Q: What does HLE17 give for Hf5Pt4Au in P4/mmm (on the lattice of Ti5Pt4Au)?
A: The electronic DOS in a window of about ±0.2 eV centered on the Fermi energy is 0.729 states/eV per atom.

Task: estimate the AM05 result for ZrHfO₄ in P-4m2 (under biaxial strain of +1.2% in the (001) plane) (remark: doubtful).
Answer: hole conductivity effective mass (directional harmonic mean) 1.487 m_e

Task: estimate the DFT (r2SCAN) result for Cu₂Pd₅Ta in I4/mmm.
Answer: DOS at EF 0.31 per eV per atom

Q: What does DFT (r2SCAN) give for Zn₈CaLi₃ in P3m1?
A: The real permittivity ε′ at 633 nm is -16 and the imaginary part of the relative permittivity at 633 nm is 21.

Q: What does DFT (r2SCAN) give for TiPdPt in Pnma?
A: The modulus of the palladium nuclear quadrupole coupling e²Qq/h is 61.4 MHz and the highest NQR transition frequency for Pd is 17.7 MHz.

Task: estimate the r2SCAN+rVV10 result for Rb2CoPd2S4 in Fmmm.
Answer: closest Co–S contact distance 2.22 Å, closest Pd–S contact distance 2.35 Å and closest Rb–S contact distance 3.47 Å

Q: What does hybrid DFT (HSE06) give for NbGdBa₂O₆ double perovskite(100) in I4/m (outermost layer O, subsurface O and Ba₂GdNbO₂, from the bulk band edges)?
A: The surface electron affinity (EA) is 2.15 eV.

Q: What does DFT (r2SCAN) give for Cu₂PdY₃ in Cmmm (remark: metallic, and in good metals electrons carry most of the heat)?
A: The B/G is 2.35, the longitudinal wave velocity is 4.39 km/s, the vt is 2.29 km/s, the vm is 2.56 km/s, the θ_Debye is 276 K and the glass limit of κ_lat is 0.66 W/(m·K).

Q: What does hybrid DFT (HSE06) give for a Sn vacancy defect in kesterite SnBeCu₂Se₄?
A: The (2+/+) charge transition level above the VBM is 0.24 eV, the (2+/+) charge transition level below the CBM is 0.95 eV, the (-/2-) charge transition level above the VBM is 0.77 eV and the (-/2-) charge transition level below the CBM is 0.42 eV.

Q: What does r2SCAN+rVV10 give for Cs3LiNp3S8 in R-3m?
A: The mh (∥ ab) is 6.7 m_e and the hole mass parallel to the c-axis is 26 m_e.

Q: What does r2SCAN+rVV10 give for alpha-BeBr₂ (evaluated at temperature T = 300 K)?
A: The phonon frequency below which 50% of the heat is carried for a grain size of 100 nm is 89 cm^-1 and the phonon frequency below which 90% of the heat is carried for a grain size of 100 nm is 393 cm^-1.

Q: What does DFT (r2SCAN) give for Al₇Ag in R-3m?
A: The electron occupation of the 4d subshell per silver atom is 9.8, the normalized first moment of the occupied Ag 4d projected density of states about EF is -5.79 eV, the electron occupation of the 3p subshell per aluminum atom is 2.1 and the normalized first moment of the occupied Al 3p projected density of states about EF is -4.44 eV.

Q: What does DFT (PBEsol) give for TaThN₃ in Pnma?
A: The shear modulus of elasticity is 72 GPa and the Young's modulus is 189 GPa.

Q: What does r2SCAN+rVV10 give for C₆H₄O₂N₂ in P-1?
A: The dE_g/dP is -44.3 meV/GPa, the calculated V(dE_g/dV) is 0.51 eV, the calculated direct band gap deformation potential ∂Eg,dir/∂ln V is 0.38 eV and the bulk modulus under hydrostatic loading is 11.4 GPa.

Task: estimate the DFT (r2SCAN) result for PtLaAs in I4₁md.
Answer: La 5d partial density of states at the Fermi level per eV per La atom 0.62, La 4f partial density of states at the Fermi level per eV per La atom 0.068, Pt 5d partial density of states at the Fermi level per eV per Pt atom 0.16, As 4s partial density of states at the Fermi level per eV per As atom 0.008 and As 4p partial density of states at the Fermi level per eV per As atom 0.19

Task: estimate the DFT (PBEsol) result for GaAlFe₆ in Pmmm (superlattice period 3 + 3).
Answer: net magnetization 1.45 Bohr magnetons per atom

Q: What does DFT (r2SCAN) give for Al₄Ag₄La₃ in Immm?
A: The ΔHf is -0.37 eV atom⁻¹.

Q: What does r2SCAN+rVV10 give for Pu₂KCl₆ in P-31m?
A: The net magnetization is 1.22 Bohr magnetons per atom.

Q: What does anisotropic Eliashberg theory in r2SCAN give for Mo₂Zr₂C₃ in C2/m (spin-orbit: if heavy)?
A: The anisotropic Eliashberg Tc with the r2SCAN functional (incl. SOC correction, if any) is 2.0 K.

Task: estimate the DFT (r2SCAN) result for Ca₃SrSe₈ in P2.
Answer: average volume per atom 26.8 Å3/atom

Task: estimate the AM05 result for SnAuSb₂ in Cmmm.
Answer: lowest zone-center optical phonon frequency (negative if imaginary) 60.49 cm^-1

Task: estimate the the RPA on a reaction (on r2SCAN's orbitals, with some energies from r2SCAN) result for RhMnLaSi₂ in I-4m2 (remark: with the correction of another form of a product).
Answer: ΔE_rxn for Mn(s) release (RPA) 0.40 eV per Mn atom

Task: estimate the PBE0 result for the Si–F complex (Si(Zn)–F(O)) in B4 ZnO (remark: F_O–Si_Zn(+1) has rearranged away from the named sites; at or just beyond a band edge in HSE06).
Answer: (3+/+) charge transition level above the VBM 3.00 eV and (3+/+) charge transition level below the CBM 0.21 eV

Q: What does optB88-vdW give for a S-on-N substitution (site 2 of 2) in NbTaN in Cm (dopant: S, 16.7%)?
A: The electronic DOS in a window of about ±0.4 eV centered on the Fermi energy is 0.500 states/eV per atom.

Task: estimate the r2SCAN+rVV10 result for a-Hf₀.₈₅Ti₀.₁₅O₂ (remark: a learned potential made the glass; this method failed its lab check; its conductivities tend to be low).
Answer: thermal conductivity (Allen-Feldman, 100 K) 0.411 W/(m·K), thermal conductivity (Allen-Feldman, 150 K) 0.577 W/(m·K), thermal conductivity (Allen-Feldman, 200 K) 0.707 W/(m·K), thermal conductivity (Allen-Feldman, 250 K) 0.804 W/(m·K), thermal conductivity (Allen-Feldman, 400 K) 0.962 W/(m·K) and thermal conductivity (Allen-Feldman, 500 K) 1.01 W/(m·K)

Q: What does r2SCAN+rVV10 give for Ag3VTe4 in P-43m?
A: The me* (DOS) is 9.2 m_e, the electron effective density of states (Nc) at room temperature is 7e+20 per cm³, the energy distance from the lowest conduction band to the next is 0.00 eV, the valence-band hole effective mass is 0.56 m_e, the hole DOS mass mdh is 1.4 m_e and the effective density of states in the valence band at room temperature is 4.3e+19 per cm³.

Task: estimate the r2SCAN shifted to the HSE06 gap result for Rb2TbHoO4 in P2/m.
Answer: RI (λ = 589 nm, ⊥ ab plane) 1.82, nb(589 nm) 1.88 and refractive index for 589 nm light polarised parallel to the a-axis 1.88

Task: estimate the r2SCAN+rVV10 result for Rb3Ac2PuSe6 in C2/m.
Answer: effective mass of electrons 26.00 m_e

Task: estimate the r2SCAN+U result for K2CoCl2F2 in C2/m.
Answer: electron occupation of the 3p subshell per potassium atom 6.0, occupied K 3p band center relative to the valence band maximum -11.54 eV, electron occupation of the 3d subshell per cobalt atom 7.2, occupied Co 3d band center relative to the valence band maximum -2.50 eV, electron occupation of the 3p subshell per chlorine atom 5.7 and occupied Cl 3p band center relative to the valence band maximum -1.90 eV

Q: What does r2SCAN+rVV10 give for GeAsSe in Pnna (evaluated at temperature T = 600 K)?
A: The median group velocity of heat-carrying phonons along the direction of lowest thermal conductivity is 1.2 km/s and the median phonon scattering time for heat-carrying modes in the direction of poorest heat conduction is 24 ps.

Q: What does DFT (r2SCAN) give for ZrCeCa₂As₄ in P2/m?
A: The effective mass of holes in the b direction is 0.43 m_e, the effective hole mass along a direction 4° from the a axis is 0.68 m_e and the hole eff. mass (4° from ab-plane normal) is 1.0 m_e.

Task: estimate the r2SCAN+rVV10 result for a sheet of WSnS4 in C2/m (4 layers).
Answer: calculated Eg 0.00 eV